First-principles data

crystal; symmetry; case; theory; remark; Seebeck coefficient at 300 K (doping 1e+18 per cm³) [μV/K]; Seebeck coefficient at 300 K (doping 1e+19 per cm³) [μV/K]; Seebeck coefficient at 300 K (doping 1e+20 per cm³) [μV/K]; Seebeck coefficient at 300 K (doping 1e+21 per cm³) [μV/K]
GaSiTe3; P-31m; negative charge carriers (e⁻); r²SCAN + SOC; The undoped crystal's own electrons and holes change the coefficient by 10 μV/K or more up to 10¹⁸ per cm³ at 300 K, up to 10¹⁹ at 600 K and up to 10²⁰ at 900 K, and the second set's often at heavier doping and lower temperature too. Those values hang on the gap, and on giving electrons and holes the same relaxation time. r2SCAN usually makes a gap too narrow. HSE06 gives these bands a gap of 0.42 eV; -275; -286; -117; -29